DFT results

Tm3Ni6Ga2 (#229) was studied in DFT (PBE), where its unit cell volume equals 685.1 Å³ and its number of formula units Z equals 4.